First-principles data

Task: estimate the r2SCAN+rVV10 result for BaSr3Pd in I4mm.
Answer: energy above hull (E_hull) 5 meV/atom, crystal binding energy relative to isolated atoms 2.77 eV/atom, DOS at EF 0.67 per eV per atom, bare Sommerfeld coefficient 7.85 mJ/(mol K²) and mass per unit volume 3.59 g cm⁻³

Q: What does DFT (r2SCAN) give for Fe3AsN in I4/mcm?
A: The energy above hull (E_hull) is 107 meV/atom, the crystal binding energy relative to isolated atoms is 4.33 eV/atom, the DOS at EF is 0.48 per eV per atom, the bare Sommerfeld coefficient is 5.60 mJ/(mol K²) and the mass per unit volume is 7.15 g cm⁻³.

Task: estimate the PBEsol+DMFT result for Ir3Ni4 in C2/m.
Answer: linear specific heat coefficient γ 23.471 mJ/(mol K²)

Task: estimate the r2SCAN+U result for Sr9Ni7O21 in R-3c.
Answer: phonon contribution to the entropy (T = 50 K) 56 J/(mol K), phonon contribution to the entropy (T = 100 K) 211 J/(mol K), phonon contribution to the entropy (T = 200 K) 525 J/(mol K), phonon contribution to the entropy (T = 298 K) 792 J/(mol K), phonon contribution to the entropy (T = 600 K) 1354 J/(mol K) and phonon contribution to the entropy (T = 1000 K) 1809 J/(mol K)

Q: What does r2SCAN+rVV10 give for BaGdAgS3 in Cmcm?
A: The phonon contribution to the entropy (T = 50 K) is 30.6 J/(mol K), the phonon contribution to the entropy (T = 100 K) is 83.4 J/(mol K), the phonon contribution to the entropy (T = 200 K) is 164.4 J/(mol K), the phonon contribution to the entropy (T = 298 K) is 219.0 J/(mol K), the phonon contribution to the entropy (T = 600 K) is 320.4 J/(mol K) and the phonon contribution to the entropy (T = 1000 K) is 396.0 J/(mol K).

Task: estimate the DFT (PBEsol) result for ordered SrBr0.5Cl1.5 in P-4m2.
Answer: mean electronic dielectric constant ε∞ 3.123, average linear thermal expansion coefficient at 300 K 24.19 ppm/K, mean Gruneisen parameter ⟨γ⟩ (300 K) 1.895, CP(T = 300 K) 75.48 J/(mol K), entropy at 298.15 K 121.77 J/(mol K) and mean long-wavelength refractive index 1.767

Task: estimate the DFT (r2SCAN) result for half-Heusler HfRhSb.
Answer: CV at 50 K 21.9 J/(mol K), CV at 100 K 50.7 J/(mol K), CV at 200 K 67.2 J/(mol K), CV at 298 K 71.4 J/(mol K), CV at 600 K 73.8 J/(mol K) and CV at 1000 K 74.4 J/(mol K)

Task: estimate the DFT (r2SCAN) result for Sc2TiPt3 in Immm.
Answer: energy above hull (E_hull) 0.0 meV/atom, crystal binding energy relative to isolated atoms 6.19 eV/atom, DOS at EF 0.46 per eV per atom, bare Sommerfeld coefficient 6.48 mJ/(mol K²), mass per unit volume 11.4 g cm⁻³ and DFT+SOC formation energy -1.213 eV/atom

Q: What does DFT (r2SCAN) give for Sc5IrAg4 in P4/mmm?
A: The energy above hull (E_hull) is 26 meV/atom, the crystal binding energy relative to isolated atoms is 4.31 eV/atom, the DOS at EF is 0.71 per eV per atom, the bare Sommerfeld coefficient is 16.6 mJ/(mol K²), the mass per unit volume is 7.34 g cm⁻³ and the DFT+SOC formation energy is -0.433 eV/atom.

Q: What does DFT (r2SCAN) give for BaCuCrSe3 in P21/m?
A: The phonon contribution to the entropy (T = 50 K) is 28.8 J/(mol K), the phonon contribution to the entropy (T = 100 K) is 85.2 J/(mol K), the phonon contribution to the entropy (T = 200 K) is 171.0 J/(mol K), the phonon contribution to the entropy (T = 298 K) is 226.8 J/(mol K), the phonon contribution to the entropy (T = 600 K) is 329.4 J/(mol K) and the phonon contribution to the entropy (T = 1000 K) is 405.0 J/(mol K).

Q: What does DFT (r2SCAN) give for Zr6FeCu in I4/mmm?
A: The energy above hull (E_hull) is 61 meV/atom, the crystal binding energy relative to isolated atoms is 5.36 eV/atom, the DOS at EF is 0.70 per eV per atom, the bare Sommerfeld coefficient is 13.12 mJ/(mol K²) and the mass per unit volume is 6.95 g cm⁻³.

Task: estimate the PBEsol+DMFT result for RbRh3O6 in C2/m (cell parameters taken from RbCo3O6).
Answer: linear specific heat coefficient γ 42.35 mJ/(mol K²)

Q: What does DFT (r2SCAN) give for Ba2SrTaO6 in P21/c?
A: The energy above hull (E_hull) is 77 meV/atom, the crystal binding energy relative to isolated atoms is 6.08 eV/atom, the DOS at EF is 0.42 per eV per atom, the bare Sommerfeld coefficient is 9.9 mJ/(mol K²), the mass per unit volume is 6.46 g cm⁻³ and the DFT+SOC formation energy is -2.989 eV/atom.

Task: estimate the PET-MAD, by thermodynamic integration result for La2Pd15Ag2 in R-3m.
Answer: melting point predicted by a universal machine-learning interatomic potential 932 K, melting enthalpy ΔHm from a foundation-model potential 154 kJ/mol and ΔV/V on melting (uMLIP) -0.1 %

Task: estimate the r2SCAN, harmonic, at constant volume result for half-Heusler YNiBi.
Answer: harmonic vibrational heat capacity at 298 K calculated with r2SCAN 72.0 J/(mol K)

Q: What does DFT (r2SCAN) give for stannite Cu2ZnSiSe4?
A: The phonon contribution to the entropy (T = 50 K) is 36.0 J/(mol K), the phonon contribution to the entropy (T = 100 K) is 101.6 J/(mol K), the phonon contribution to the entropy (T = 200 K) is 206.4 J/(mol K), the phonon contribution to the entropy (T = 298 K) is 277.6 J/(mol K), the phonon contribution to the entropy (T = 600 K) is 412.0 J/(mol K) and the phonon contribution to the entropy (T = 1000 K) is 512.8 J/(mol K).

Task: estimate the r2SCAN+rVV10 result for WMoSe2S2 in P3m1.
Answer: CV at 50 K 23.4 J/(mol K), CV at 100 K 66.0 J/(mol K), CV at 200 K 114.6 J/(mol K), CV at 298 K 132.0 J/(mol K), CV at 600 K 144.6 J/(mol K) and CV at 1000 K 148.2 J/(mol K)

Task: estimate the DFT (r2SCAN) result for Ca8Au2Ga in Cm.
Answer: energy above hull (E_hull) 80 meV/atom, crystal binding energy relative to isolated atoms 2.80 eV/atom, DOS at EF 0.56 per eV per atom, bare Sommerfeld coefficient 14.6 mJ/(mol K²), mass per unit volume 3.71 g cm⁻³ and DFT+SOC formation energy -0.412 eV/atom

Task: estimate the r2SCAN+rVV10 result for glassy In26.4Si5.1W4.7O63.8 (remark: a learned potential made the glass).
Answer: vibrational entropy at 300 K 2.53 k_B per atom and zero-point vibrational energy 69.4 meV/atom

Task: estimate the DFT (r2SCAN) result for MoRh2 in Cmcm.
Answer: energy above hull (E_hull) 0.0 meV/atom, crystal binding energy relative to isolated atoms 5.76 eV/atom, DOS at EF 0.67 per eV per atom, bare Sommerfeld coefficient 4.71 mJ/(mol K²) and mass per unit volume 11.78 g cm⁻³

Task: estimate the PBEsol+DMFT result for NbMn8Fe3 in P3m1.
Answer: linear specific heat coefficient γ 51.97 mJ/(mol K²)

Q: What does DFT (r2SCAN) give for CoGe2 in Cmce?
A: The phonon contribution to the entropy (T = 50 K) is 5.7 J/(mol K), the phonon contribution to the entropy (T = 100 K) is 26.1 J/(mol K), the phonon contribution to the entropy (T = 200 K) is 64.5 J/(mol K), the phonon contribution to the entropy (T = 298 K) is 91.5 J/(mol K), the phonon contribution to the entropy (T = 600 K) is 141.9 J/(mol K) and the phonon contribution to the entropy (T = 1000 K) is 179.7 J/(mol K).

Q: What does DFT (r2SCAN) give for CaAu2P in Cm?
A: The energy above hull (E_hull) is 83 meV/atom, the crystal binding energy relative to isolated atoms is 3.76 eV/atom, the DOS at EF is 0.43 per eV per atom, the bare Sommerfeld coefficient is 4.08 mJ/(mol K²), the mass per unit volume is 8.88 g cm⁻³ and the DFT+SOC formation energy is -0.694 eV/atom.

Task: estimate the PBEsol+DMFT result for Hf3TiC2N2 in P4/mmm.
Answer: linear specific heat coefficient γ 4.968 mJ/(mol K²)

Q: What does r2SCAN+U give for Cu3ZnF7 in R3m?
A: The energy above hull (E_hull) is 172 meV/atom, the DOS at EF is 0.34 per eV per atom, the bare Sommerfeld coefficient is 8.8 mJ/(mol K²) and the mass per unit volume is 4.22 g cm⁻³.

Task: estimate the DFT (r2SCAN) result for AgCuIn2S4 in I-42m.
Answer: CV at 50 K 68.0 J/(mol K), CV at 100 K 118.4 J/(mol K), CV at 200 K 168.0 J/(mol K), CV at 298 K 184.0 J/(mol K), CV at 600 K 195.2 J/(mol K) and CV at 1000 K 198.4 J/(mol K)

Task: estimate the PBEsol+DMFT result for Ta2TiSi3C6 in P3m1 (+1% (11-20) biaxial strain).
Answer: linear specific heat coefficient γ 14.89 mJ/(mol K²)

Q: What does DFT (r2SCAN) give for La2RuB10 in Pbam?
A: The energy above hull (E_hull) is 0.0 meV/atom, the crystal binding energy relative to isolated atoms is 6.47 eV/atom, the DOS at EF is 0.09 per eV per atom, the bare Sommerfeld coefficient is 2.9 mJ/(mol K²) and the mass per unit volume is 5.70 g cm⁻³.

Task: estimate the DFT (r2SCAN) result for YIr3B4 in P63/m.
Answer: energy above hull (E_hull) 90 meV/atom, crystal binding energy relative to isolated atoms 6.84 eV/atom, DOS at EF 0.11 per eV per atom, bare Sommerfeld coefficient 2.08 mJ/(mol K²), mass per unit volume 13 g cm⁻³ and DFT+SOC formation energy -0.541 eV/atom

Task: estimate the DFT (r2SCAN) result for LaNiCuP2 in I-4m2.
Answer: energy above hull (E_hull) 26 meV/atom, crystal binding energy relative to isolated atoms 4.79 eV/atom, DOS at EF 0.47 per eV per atom, bare Sommerfeld coefficient 5.50 mJ/(mol K²) and mass per unit volume 6.51 g cm⁻³

Q: What does PBEsol+DMFT give for Ti6O in P-31m (+3.6% uniaxial strain along [0001])?
A: The linear specific heat coefficient γ is 15.785 mJ/(mol K²).

Q: What does DFT (r2SCAN) give for Pd2BiTe in Pbcm?
A: The energy above hull (E_hull) is 9 meV/atom, the crystal binding energy relative to isolated atoms is 3.53 eV/atom, the DOS at EF is 0.44 per eV per atom, the bare Sommerfeld coefficient is 4.12 mJ/(mol K²), the mass per unit volume is 10.29 g cm⁻³ and the DFT+SOC formation energy is -0.314 eV/atom.